Computed values

Calculations on WMgSr2N4 [Pmmn] with r2SCAN meta-GGA yield an energy spacing of the two uppermost valence bands of 0.00 eV.

Calculations on LaRhS3 [Pnma] with r2SCAN meta-GGA yield an electronic dielectric permittivity ε_el (r2SCAN meta-GGA) of 12.74.

Calculations on Sc4Se3SCl4 [Fmm2] (+2% biaxial strain in the (001) plane, other dimensions held) with r2SCAN+D3(BJ) yield an avg. NN distance r_NN of 2.568 Å, a shortest bond length from S to its first coordination sphere of 2.594 Å and a maximum distance from S to its first-shell neighbors of 2.647 Å.

Calculations on ZnPd3Sr2Si4 [P-4m2] with r2SCAN meta-GGA yield a B_0 of 98 GPa.

Calculations on fcc Ca [Fm-3m] with r2SCAN meta-GGA yield a modulus of elasticity in shear of 9.2 GPa, a Young modulus of 23.5 GPa, a Poisson's ratio of 0.28, a ρ_calc of 1.54 g cm⁻³, a bulk modulus (K) of 17.9 GPa and a Ranganathan–Ostoja-Starzewski anisotropy index of 3.4. Experiment gives Ca (Fm-3m) a shear modulus of 7.38 GPa (348 K), a Young's modulus of 20 GPa (fcc), a Poisson's ratio of 0.31 (fcc, polycrystal, derived from measured elastic moduli), a density of 1.55 g/cm³ (fc cubic, 293 K) and a bulk modulus of 16.8 GPa (compressibility).

With r2SCAN+rVV10, we obtain for C12H16K2N12O16Zn [C2/m] an electron mass 9° off the [10−1] direction of 1.4 m_e, an electron mass 24° off the [101] direction of 7.6 m_e and an electron effective mass along b of 27 m_e.

With HSE06 hybrid DFT, we obtain for Cd2Cl3F [C2/m] a calculated energy band gap of 4.90 eV.

Calculations on the cubic Xe(100)/cubic PbTe(100) heterojunction with r2SCAN+rVV10 with HSE06 band edges yield a VBO (film − the substrate) of -3.40 eV and a CBO (film − the substrate) of 3.18 eV.

Calculations on Zr2UF11 [Ibam] with r2SCAN+U yield a Zr–F nearest-neighbor distance of 2.03 Å and a U–F nearest-neighbor distance of 2.42 Å.

With r2SCAN+rVV10 with HSE06 band edges, we obtain for N_Se in Ag2BaGeSe4 [I222] (in the growth that favours it most) a defect formation energy E^f for a mid-gap Fermi level of 2.65 eV.

Calculations on LuRbO2 [R-3m] with HSE06 hybrid DFT yield a high-frequency dielectric constant of 3.37, an optical refractive index of 1.84, a n_max − n_min of 0.081, a reflectance R (hν < E_g) of 0.087 and an α_el of 6.84 Å³ per formula unit.

With r2SCAN meta-GGA, we obtain for FeTi [Pm-3m] an average Ti Bader charge of 1.31 e and an average Fe Bader charge of -1.31 e.